According to r2SCAN, Ca4Ag5Au2 (P2/m) has a reflectance at a wavelength of 450 nm of 60 %, a reflectance at a wavelength of 550 nm of 65 %, a reflectance at a wavelength of 633 nm of 67 % and a reflectance at a wavelength of 650 nm of 67 %. According to r2SCAN, NaLi3Pb2O6 (C2/m) has a hole effective mass at 2° from the normal to the bc plane of 2.1 m_0, a mh* (2° from c) of 3.1 m_0 and a hole mass along the b-axis of 5.0 m_0. At the r2SCAN level, Zr2FeIr (P4/mmm) shows a ρλ product along the least favorable axis of 16.2 ×10⁻¹⁶ Ω m² and a current spin polarisation P of 69 %. According to PBE0, Ca2AsI (P3m1) has a calculated max. energy gap near EF of 3.398 eV and a calculated energy separation between the highest filled and lowest empty states of 3.398 eV. At the r2SCAN level, Ra2YbNbO6 (Fm-3m) shows a nearest-neighbour Nb–O distance of 2.01 Å, a nearest-neighbour Yb–O distance of 2.23 Å and a nearest-neighbour Ra–O distance of 3.00 Å. At the phonons alone in r2SCAN, at 300 K level, Y4AgIn3 (Im-3m) shows an electronic mean free path ℓ at room temperature of 4.4 nm. At the r2SCAN level, RhPtZn (Pm) shows a Rh 4d contribution to N(EF) in states per eV per Rh atom of 1.11, a Pt 5d contribution to N(EF) in states per eV per Pt atom of 0.61 and a Zn 3d contribution to N(EF) in states per eV per Zn atom of 0.015. At the r2SCAN level, Gd7LuO12 (I212121) (at 300 K) shows a lattice contribution to the thermal conductivity along a within one grain of size 100 nm of 4.7 W/m-K, a phonon thermal conductivity in the b direction inside one 100 nm grain of 4.8 W/m-K and a κL along c in a single 100 nm grain of 4.6 W/m-K.